Within PBEsol, Nb2PdSi2 (No. 71) is found to have a unit cell volume (Z = 2) of 150.0 Å³.
Na4HgP2 (R-3m) was studied in PET-OMat-S+D3(BJ) (machine-learned potential), where its unit cell volume (hexagonal axes, 21 atoms) equals 526.9 Å³.
Within PBEsol, Sc2WO6 (No. 19) is found to have a unit cell volume (Z = 4) of 405.0 Å³.
Within r²SCAN+rVV10, Sr3CdO4 (Pm-3m) is found to have a unit cell volume of 127.5 Å³ and a number of formula units Z of 1.
Ba4C4BrCl (No. 5) was studied in TM, where its unit cell volume (20 atoms) equals 531.4 Å³ and its volume per atom equals 26.57 Å³.
columbite-type nickel niobate was studied in PBE+U, where its unit cell volume (Z = 4) equals 417.6 Å³.
Ca3Ag2Sn2P4 (No. 164) was studied in r²SCAN+rVV10, where its unit cell volume equals 258.3 Å³ and its number of atoms in the cell equals 11.
Within r²SCAN+SOC, LuYRu2Si2 (No. 99) is found to have a unit cell volume of 112.1 Å³, a number of formula units Z of 1 and a volume per atom of 18.68 Å³.
Within PBE, Au3AgIn (P3m1) is found to have a unit cell volume (5 atoms) of 105.7 Å³.
Ta2W3N6 (No. 193) was studied in r²SCAN, where its unit cell volume (Z = 2) equals 239.8 Å³.
Within r²SCAN, Ga2AlAs3 (No. 44) is found to have a unit cell volume of 273.6 Å³ and a number of atoms in the cell of 12.
Ca6FeRh3O12 (No. 155) was studied in r²SCAN+U, where its unit cell volume (hexagonal axes) equals 785.4 Å³ and its number of formula units Z equals 3.
Within r²SCAN, FeRh5Ni2 (No. 139) is found to have a unit cell volume of 207.3 Å³, a number of formula units Z of 2 and a volume per atom of 12.95 Å³.
BaHg2Bi4 (Cmmm) was studied in r²SCAN+D3(BJ), where its unit cell volume (14 atoms) equals 444.3 Å³.
Within LDA, FeHf2NbO8 (No. 35) is found to have a unit cell volume of 274.5 Å³, a number of formula units Z of 2 and a volume per atom of 11.44 Å³.
Within r²SCAN, Ru4NiAl5 (No. 123) is found to have a unit cell volume of 129.9 Å³ and a number of formula units Z of 1.